Calculated properties

Formula	Space group	Theory	Real dielectric function ε_1(633 nm)	Imaginary relative permittivity (2nk) at 633 nm
trigonal La2N (lanthanum nitride)	P-3m1	r2SCAN+rVV10	-4.4	9.2
tetragonal intermetallic LaY2Mg3	P4/mmm	DFT (r2SCAN)	-4.4	17
CaLaGe3	Cmcm	DFT (r2SCAN)	-2.9	14
Pd4Pt15Ag	P4/mmm	DFT (r2SCAN)	-25	22
tetragonal intermetallic Zr2Pd3Ag	P4mm	DFT (r2SCAN)	11	11
monoclinic Cu2NiTe3 (copper nickel telluride)	P21/m	r2SCAN+rVV10	-6.7	9.0
orthorhombic NiSnGe (nickel tin germanide)	Pnma	DFT (r2SCAN)	-0.87	39
Ba3Zn2Bi4	C2/m	r2SCAN+rVV10	11	13